DFT results

Within r²SCAN+D3(BJ), magnesium orthostannate (Mg2SnO4) (C2/m, #12) is found to have an atomic volume of 12.5 Å³ per atom.

Within DFT-PBEsol, ordered Hf0.75Zr0.25O2 (Pm, #6) is found to have an atomic volume of 9.7 Å³ per atom.

BiNbSe2 (R-3m, #166) was studied in DFT-r2SCAN, where its atomic volume equals 24.6 Å³ per atom.

Ag2BeSe4Si (I-4, #82) was studied in PET-OMat-S (machine-learned potential), where its atomic volume equals 22.9 Å³ per atom.

FeMgNiSe4Sn (Pm, #6) was studied in r²SCAN+rVV10, where its atomic volume equals 21.8 Å³ per atom.

Within DFT (LDA), Br3ClV (Pmn2_1, #31) is found to have an atomic volume of 28.7 Å³ per atom.

B2CoFe2 (P4/mbm, #127) was studied in DFT-r2SCAN, where its atomic volume equals 8.7 Å³ per atom.

Within SevenNet-0 (machine-learned potential), BiSe3Sn2Te (C2, #5) is found to have an atomic volume of 32.0 Å³ per atom.

Within DFT-r2SCAN, Cu2Si (Immm, #71) is found to have an atomic volume of 11.9 Å³ per atom.

Within r²SCAN+rVV10, Cs3Se6Sm2Tb (C2/m, #12) is found to have an atomic volume of 32.8 Å³ per atom.

Within EAM (force field), Ta2Au9Ni (P4/mmm) (remark: doubtful: it relaxed to a cell whose proportions differ from the given one's by over 8%) is found to have an atomic volume of 16.9 Å³ per atom.

CeCmBr6 (Amm2) was studied in r²SCAN+rVV10, where its atomic volume equals 29.8 Å³ per atom.

Ca3Ru4Sn4 (I-43m, #217) was studied in DFT-r2SCAN, where its atomic volume equals 23.2 Å³ per atom.

BaNiSr (P2_1/m, #11) was studied in r²SCAN+rVV10, where its atomic volume equals 41.5 Å³ per atom.

Ac3K3NpS8 (R-3m, #166) was studied in r²SCAN+rVV10, where its atomic volume equals 31.7 Å³ per atom.

MgO16P4Sn2Zn (C2/m, #12) ((001) plane strained biaxially by -1.5%) was studied in DFT-PBEsol, where its atomic volume equals 11.3 Å³ per atom.

Ag2BaCl6Ge (R3, #146) was studied in r²SCAN+rVV10+SOC, where its atomic volume equals 26.9 Å³ per atom.

Within EAM (force field), PtCu5 (P-62m) is found to have an atomic volume of 11.7 Å³ per atom.

Hf7O16Sr2 (R-3, #148) was studied in DFT-r2SCAN, where its atomic volume equals 12.5 Å³ per atom.

CsH4PdRb (Pmmm, #47) was studied in WC, where its atomic volume equals 21.8 Å³ per atom.

Ag2As2BaCa (P-3m1, #164) ((11-20) plane strained biaxially by +1%) was studied in DFT-PBEsol, where its atomic volume equals 24.3 Å³ per atom.

Within DFT-r2SCAN, Hf3MnSc3Te2 (P-62m, #189) is found to have an atomic volume of 21.9 Å³ per atom.

Within DFT-r2SCAN, Bi3Fe2Ni2SbZr4 (C2, #5) is found to have an atomic volume of 19.7 Å³ per atom.

Al12CaO27Si4 (P-3, #147) was studied in DFT-r2SCAN, where its atomic volume equals 8.9 Å³ per atom.